DFT results

At the SevenNet-0 (machine-learned potential) level, ordered Sr$_{1.5}$Ca$_{0.5}$Zn in P4/mmm shows a C44 of 10.15 GPa, a Poisson's ratio from the Hill-averaged bulk and shear moduli of 0.288, an aggregate compressional wave velocity V$_P$ of 3.034 km s⁻¹, a transverse sound velocity v$_t$ of the polycrystalline aggregate of 1.655 km s⁻¹ and a Debye temperature from elastic constants of 165.7 K.
According to rVV10, HfZr2S6 in P-31m has a maximum zone-centre phonon frequency ω$_{max}$ of the modelled cell of 314.8 cm⁻¹.
At the r2SCAN+U level, WP$_4$O$_{12}$ in C2/m shows a density of 2.91 g/cm³.
According to r²SCAN, the (100) surface of Sc2TaOs3 in Cmmm has a WF of 4.45 eV.
According to r2SCAN+U shifted to the HSE06 gap, BeCr2O4 in Pnma has a refractive index n (λ → ∞) of 2.06, an optical permittivity ε$_{opt}$ of 4.26, a refractive index at a wavelength of 589 nm of 2.11, a Δn(λ → ∞) of 0.030, an optical anisotropy Δn (589 nm) of 0.033 and an Abbe's number of 33.
At the r²SCAN level, Cs2NaGaF6 in R-3m shows a formation energy from the elements of -3.07 eV per atom.
At the r2SCAN+rVV10 level, Ba$_2$YIn$_2$Bi$_4$ in C2/m shows a C$_{11}$ of 48.0 GPa, a C$_{12}$ of 25.3 GPa, a C$_{13}$ of 28.2 GPa, a C$_{22}$ of 58.5 GPa, a C$_{23}$ of 31.7 GPa and a C$_{33}$ of 34.9 GPa.
According to r²SCAN, SrCaZn2 in P4/mmm has a R(450 nm) of 61 %, a R(550 nm) of 61 %, a R(633 nm) of 55 % and a R(650 nm) of 53 %.
According to r²SCAN, La2CuZn3 in Pmm2 has a d$_{NN}$(Cu–Zn) of 2.61 Å, a minimum Zn–Zn interatomic distance of 2.62 Å, a d$_{NN}$(La–Cu) of 3.16 Å and a d$_{NN}$(La–Zn) of 3.16 Å.
At the r²SCAN level, BaAgHgF$_6$ in P1 shows a magnitude of the spin contribution to the silver magnetic moment in the presence of SOC of 0.56 μ_B and a total spin magnetic moment with spin-orbit coupling of 0.99 μB per formula unit.
At the r²SCAN level, Sr$_2$ZnPtO$_6$ in I4/m shows a R(450 nm) of 15 %, a R(550 nm) of 10 %, a R(633 nm) of 13 % and a R(650 nm) of 15 %.
At the r²SCAN level, ScNb$_3$(PO$_4$)$_6$ in R3 shows a C$_{15}$ of 0.1 GPa.
At the RPBE level, the (001) surface of Ca5Zn3 in I4/mcm shows a RPBE adsorption energy of C of 2.59 eV.
According to r²SCAN, LaScN2 in C2/m has a density of 5.86 g/cm³ and a cohesive energy of 6.16 eV per atom.
At the GGA-PBEsol level, Al$_5$C$_3$N in P6$_3$mc (-0.5% uniaxial strain along [11-20]) shows a frequency of the lowest Γ-point optical mode (negative values denote imaginary frequencies) of 80.40 cm⁻¹, an average high-frequency dielectric constant of 7.255 and a direction-averaged n(0) of 2.694.
According to r2SCAN+rVV10, Ca$_{12}$Bi$_4$N$_3$Se in Im$\bar{3}$m has a mean atoms-in-molecules (AIM) charge on Ca of 1.36 e, a mean atoms-in-molecules (AIM) charge on Bi of -2.14 e, a mean atoms-in-molecules (AIM) charge on N of -2.07 e and a mean atoms-in-molecules (AIM) charge on Se of -1.57 e.
According to r²SCAN, Y15MoAu16 in Fm-3m has a bulk modulus of 94 GPa.
According to optB88-vdW, bromine(III) fluoride in Cmc2$_1$ has a calculated bandgap energy of 1.96 eV.
According to PET-OMat-S (machine-learned potential), Ta$_8$Ni in I4/mmm has a formation energy from the elements of -0.04 eV per atom.
At the HSE level, Cs3PuCl7 in Cm shows a calculated smallest direct band-gap energy E$_g$,dir of 2.28 eV.
At the r2SCAN+rVV10 level, MnInTiTe$_3$ in P2$_1$/m shows a conduction-band effective mass along a of 0.49 m_e, a b-axis electron effective mass of 5.1 m_e and an out-of-plane (⊥ ab) electron effective mass m* of 8.7 m_e.
According to r²SCAN, ScCu$_6$Ga$_4$ in P$\bar{6}$m2 has a Sc 3d partial density of states at the Fermi level per eV per Sc atom of 0.91, a Cu 3d partial density of states at the Fermi level per eV per Cu atom of 0.099, a Ga 4s partial density of states at the Fermi level per eV per Ga atom of 0.048 and a Ga 4p partial density of states at the Fermi level per eV per Ga atom of 0.37.
According to r²SCAN, the 121Sb Mössbauer spectrum of Ni7Sb3 in C2/m has a site-averaged isomer shift δ$_{IS}$ (rel. to InSb) of 2.34 mm/s.
According to PBEsol+SOC, Hf$_2$NbC$_3$ in P$\bar{3}$m1 has a phonon energy at which the cumulative resistivity at 77 K reaches 50% of its total of 19 meV.